Calculated properties

intermetallic CaMg₂Ga₄ (I4/mmm, tetragonal); DFT-HSE06; unit cell volume: 285.9 Å³; number of atoms in the cell: 14
HgCu₂SiS₂TeSe (P1, triclinic); PET-OMAD-S (machine-learned potential); unit-cell volume: 171.8 Å³; number of atoms in the cell: 8
CsHgCl₃ (cesium mercury chloride) (C2/c, monoclinic); r2SCAN+rVV10; unit cell volume: 611.8 Å³; number of formula units Z: 4
TaTiWC₃ (tantalum titanium tungsten carbide) (I4mm, tetragonal); DFT-PBE; unit cell volume (Z = 2): 127.8 Å³
GdCd₄O₁₀B₃ (Cm, monoclinic); revPBE; unit cell volume: 461.5 Å³; number of formula units Z: 2
AgAt (F4̄3m, cubic); DFT-PBEsol; unit cell volume (8 atoms): 292.5 Å³
Cd3Se2Te (Fdd2); PET-OMat-S+D3(BJ) (machine-learned potential); cell volume V (96 atoms): 2936 Å³
GeSi2 (I-4m2); DFT-PBEsol; volume of the unit cell: 250.1 Å³; number of formula units Z: 4; volume per atom: 20.84 Å³
NdFeO3 (Pnma); LAK; unit cell volume: 244.0 Å³; number of atoms in the cell: 20
Co₄Ta₃Ge₂Si₂ (Immm, orthorhombic); HISS; unit-cell volume: 282.2 Å³; number of formula units Z: 2; volume per atom: 12.83 Å³
Sn₃GeS₅Se₃ (P1, triclinic); SevenNet-l3i5 (machine-learned potential); volume of the unit cell: 299.6 Å³; number of formula units Z: 1
NaMo₃B₈ (sodium molybdenum boride) (C2/m, monoclinic); DFT-r2SCAN; volume of the unit cell: 212.4 Å³; number of atoms in the cell: 24
TiRuS3 (P-1); r2SCAN+rVV10; cell volume (20 atoms): 335.6 Å³
Ti2TaMn2 (Cmcm); DFT-r2SCAN; volume of the conventional unit cell: 284.6 Å³; number of formula units Z: 4
Sc3NiCu2 (Cmmm); MACE-MPA-0 (machine-learned potential); cell volume (12 atoms): 201.9 Å³
VBO₄ (I4₁/amd, tetragonal); DFT-r2SCAN; unit cell volume (Z = 4): 190.1 Å³
PbSi₃C₂Ge₂ (P3m1, trigonal); DFT-PBE; volume of the unit cell (8 atoms): 134.6 Å³
In₂CrN₃ (indium chromium nitride) (C2/m, monoclinic); optPBE-vdW; conventional cell volume: 143.3 Å³; number of formula units Z: 2; volume per atom: 11.94 Å³
Ca₂Li₂AsSb (P4mm, tetragonal); PET-OMat-S (machine-learned potential); cell volume (6 atoms): 182.6 Å³
intermetallic V₂NiGa (Ama2, orthorhombic); DFT-r2SCAN; conventional cell volume (16 atoms): 204.6 Å³
intermetallic TiWAl (P6̄m2, hexagonal); DFT-r2SCAN; cell volume (3 atoms): 47.36 Å³
SrHCl (P4/nmm, tetragonal); PBE+D3(BJ); conventional cell volume (Z = 2): 115.0 Å³; volume per atom: 19.16 Å³
LiRuF₆ (lithium ruthenium fluoride) (P312, trigonal); PBEsol+U; conventional cell volume (Z = 1): 96.39 Å³
AlHgCdCuS₄ (I4̄, tetragonal); PET-MAD-S 1.6 (machine-learned potential); volume of the unit cell (Z = 2): 347.2 Å³
Ti3Rh6SnGe2 (Immm); DFT-PBEsol; unit-cell volume (24 atoms): 344.0 Å³; volume per atom: 14.34 Å³
ZrCo₆Pb₄Si₂ (zirconium cobalt lead silicide) (P6̄m2, hexagonal); PET-OMat-S (machine-learned potential); conventional cell volume: 206.4 Å³; number of formula units Z: 1
Tl2Ba4Cu2HgO10 (I4/mmm); r2SCAN+U; volume of the unit cell (Z = 2): 646.0 Å³
ThKAsSe (R3m, rhombohedral); DFT-r2SCAN; conventional cell volume (hexagonal axes, Z = 3): 381.2 Å³
half-Heusler NiYSb; DFT-r2SCAN; unit cell volume: 253.7 Å³; number of atoms in the cell: 12
Ba3SrSnS5 (Cm); DFT-r2SCAN; conventional cell volume (20 atoms): 613.1 Å³; volume per atom: 30.65 Å³
intermetallic CuCo₂Ni₃ (C2/m, monoclinic); MACE-MPA-0 (machine-learned potential); unit-cell volume: 133.6 Å³; number of formula units Z: 2
La3Ag2 (I4/mmm); DFT-r2SCAN; unit cell volume (Z = 2): 300.6 Å³; volume per atom: 30.06 Å³